Simulation summary

crystal	symmetry	method	result
VF2	P42/mnm	r²SCAN+U+rVV10	net magnetic moment 0.00 μB per formula unit
BaPbS4	I4	r²SCANh	total magnetic moment per formula unit 0.00 μB